Calculated properties

We ran r²SCAN on the Au-Al-Sn compound Au6AlSn (space group C2/m, no. 12) and found that its resistivity–mean free path product along the worst axis is 14.5 ×10⁻¹⁶ Ω m².

We ran r2SCAN+rVV10 on CsHgNpTe3 (space group Cmcm) and found that its 300 K effective density of valence-band states NV is 1.6e+19 cm^-3, its spacing between the uppermost valence band and the next one of like spin is 0.00 eV and its splitting between the highest spin-up and highest spin-down valence states is 0.89 eV.